[GGA-PBEsol] FeSn2 [Fmmm]: density of states within about 0.4 eV of the Fermi level = 0.531 states/eV per atom, largest spin moment on one atom = 1.668 μB; vs lab value: FeSn2 (C16 (CuAl2 type), I4/mcm): ordered moment 1.64 μB (for Fe, 5 K)
[DFT-LDA] HfTiBr3Cl3 [P31m], 1 + 1 superlattice: density of states within about 0.4 eV of the Fermi level = 0.525 states/eV per atom
[MVS] Mn1 Sb4 [Fmmm, #69]: density of states within about 0.4 eV of the Fermi level = 0.502 states/eV per atom, largest spin moment on one atom = 3.466 μB
[HSE] ScTaFe4 [F-43m], neutral Fe-on-Sc antisite, 24-atom cell: density of states within about 0.4 eV of the Fermi level = 0.311 states/eV per atom, spin polarisation near the Fermi level = 37.17 %, net spin moment of the cell = 37.2 μB, largest spin moment on one atom = 3.333 μB